DFT results

Sc<sub>5</sub>RuAg<sub>4</sub> (space group P4/mmm) was studied in MS1, where its N(E) within ~0.2 eV of E<sub>F</sub> equals 0.661 states/eV per atom.
Within HSE06+D3(BJ), NiSe<sub>2</sub> (space group P-3m1) ((0001) plane strained biaxially by -2.4%) is found to have a N(E) within ~0.2 eV of E<sub>F</sub> of 0.332 states/eV per atom, an average electron speed at the Fermi level of 5.913 10⁵ m/s, a strain energy of 13.44 meV per atom and an average of the two in-plane principal stresses (tension taken as positive) of -5.468 GPa.
ordered Zr<sub>2</sub>Ge<sub>0.5</sub>Si<sub>0.5</sub> (space group I422) ((100) plane strained biaxially by -4.5%) was studied in PBEsol, where its N(E) within ~0.2 eV of E<sub>F</sub> equals 0.468 states/eV per atom, its strain energy equals 71.26 meV per atom and its average of the two in-plane principal stresses (tension taken as positive) equals -13.99 GPa.
Within PBEsol, Ta2Ti2CN (space group P3m1) is found to have a N(E) within ~0.2 eV of E<sub>F</sub> of 0.669 states/eV per atom, an isotropically averaged Drude plasma energy of 2.880 eV, an unscreened plasma energy in the basal plane of 2.713 eV, an ω<sub>p</sub> ∥ c of 3.188 eV, a ρ × λ (directional average) of 14.05 10⁻¹⁶ Ω m² and an ab-plane ρ × λ of 15.42 10⁻¹⁶ Ω m².
Within r2SCAN, FeIr3 (space group I4/mmm) is found to have a N(E) within ~0.2 eV of E<sub>F</sub> of 0.664 states/eV per atom, an average electron speed at the Fermi level of 4.425 10⁵ m/s, a near-E<sub>F</sub> spin polarization of 3.30 % and a highest spin magnetic moment among all atomic sites of 3.221 μB.
Within r2SCAN+rVV10, χ-WCo<sub>3</sub> is found to have a N(E) within ~0.2 eV of E<sub>F</sub> of 0.605 states/eV per atom, a near-E<sub>F</sub> spin polarization of 18.89 % and a highest spin magnetic moment among all atomic sites of 0.698 μB.
Ta<sub>2</sub>AuMg (space group P4/mmm) was studied in rVV10, where its N(E) within ~0.2 eV of E<sub>F</sub> equals 0.733 states/eV per atom and its average electron speed at the Fermi level equals 4.494 10⁵ m/s.
Within PBEsol, TiCu<sub>2</sub>Zn (space group Fm-3m) is found to have a N(E) within ~0.2 eV of E<sub>F</sub> of 0.425 states/eV per atom, an average electron speed at the Fermi level of 4.340 10⁵ m/s, an isotropically averaged Drude plasma energy of 4.164 eV and a ρ × λ (directional average) of 13.56 10⁻¹⁶ Ω m².
YVGe (space group P4/nmm) was studied in HSE06, where its N(E) within ~0.2 eV of E<sub>F</sub> equals 0.357 states/eV per atom, its near-E<sub>F</sub> spin polarization equals 54.54 % and its highest spin magnetic moment among all atomic sites equals 0.254 μB.
The (10-10) surface of NbMo<sub>2</sub> (space group P-3m1) (slab thickness = 11.6 Å) was studied in LDA, where its N(E) within ~0.2 eV of E<sub>F</sub> equals 0.778 states/eV per atom.
Within v2-sregTM, the (100) surface of Ca<sub>2</sub>Pd<sub>2</sub>Bi (space group P4/mbm) (slab thickness = 3.9 Å) is found to have a N(E) within ~0.2 eV of E<sub>F</sub> of 0.521 states/eV per atom.
Within mBEEF, ordered ScSn<sub>0.75</sub>Ge<sub>0.25</sub> (space group Pmm2) is found to have a N(E) within ~0.2 eV of E<sub>F</sub> of 0.555 states/eV per atom.
The (100) surface of CaCu<sub>2</sub>Al<sub>2</sub> (space group I4/mmm) (slab thickness = 8.3 Å) was studied in HISS (remark: doubtful), where its N(E) within ~0.2 eV of E<sub>F</sub> equals 0.390 states/eV per atom.
W<sub>2</sub>NiAl<sub>3</sub> (space group R-3m) (-3% [0001] uniaxial strain) was studied in OFR2, where its N(E) within ~0.2 eV of E<sub>F</sub> equals 0.390 states/eV per atom, its strain energy equals 17.68 meV per atom and its σ<sub>uniaxial</sub> (tensile > 0) equals -13.68 GPa.
Ti6IrCu (space group I4/mmm) was studied in r2SCAN, where its N(E) within ~0.2 eV of E<sub>F</sub> equals 0.915 states/eV per atom.
Within vdW-DF2, Pt<sub>2</sub>Pb<sub>3</sub> (space group P-3m1) is found to have a N(E) within ~0.2 eV of E<sub>F</sub> of 0.575 states/eV per atom, a c<sub>11</sub> of 53.30 GPa, a c<sub>12</sub> of 41.94 GPa, a c<sub>13</sub> of 45.15 GPa, a c<sub>33</sub> of 38.44 GPa and a c<sub>44</sub> of 14.06 GPa.
Hf<sub>2</sub>ZrN (space group Cmmm) (-1.2% [010] uniaxial strain) was studied in rMS-RPBEl, where its N(E) within ~0.2 eV of E<sub>F</sub> equals 0.412 states/eV per atom, its average electron speed at the Fermi level equals 4.221 10⁵ m/s, its strain energy equals 1.588 meV per atom and its σ<sub>uniaxial</sub> (tensile > 0) equals -2.589 GPa.
TaNb2Mo3 (space group P4/mmm) (on the lattice of TaW2Mo3) was studied in LDA+SOC, where its N(E) within ~0.2 eV of E<sub>F</sub> equals 0.556 states/eV per atom.
Within r2SCAN, ZrTaCSn (space group P-3m1) is found to have a N(E) within ~0.2 eV of E<sub>F</sub> of 0.377 states/eV per atom.
Within r2SCAN, Ti3S3Se2Te (space group R3) is found to have a N(E) within ~0.2 eV of E<sub>F</sub> of 0.258 states/eV per atom.
SrMgCu<sub>2</sub>Ag<sub>2</sub> (space group P-3m1) was studied in HSE06, where its N(E) within ~0.2 eV of E<sub>F</sub> equals 0.328 states/eV per atom, its polycrystalline shear modulus in the Voigt-Reuss-Hill approximation equals 16.51 GPa, its VRH Young's modulus equals 44.59 GPa, its c<sub>11</sub> equals 86.61 GPa, its c<sub>12</sub> equals 62.10 GPa and its c<sub>13</sub> equals 23.08 GPa.
Within PBEsol, Si<sub>4</sub>C<sub>3</sub>Ge (space group P-43m) (P = 4 GPa) is found to have a N(E) within ~0.2 eV of E<sub>F</sub> of 0.146 states/eV per atom.
Within r2SCAN+D3(BJ), NbSn<sub>2</sub>Se<sub>6</sub> (space group C2/m) (P = 1 GPa) is found to have a N(E) within ~0.2 eV of E<sub>F</sub> of 0.202 states/eV per atom.
The (10-10) surface of Ni<sub>6</sub>Ge<sub>2</sub>Si (space group P-62m) (slab thickness = 5.6 Å) was studied in LDA, where its N(E) within ~0.2 eV of E<sub>F</sub> equals 0.644 states/eV per atom.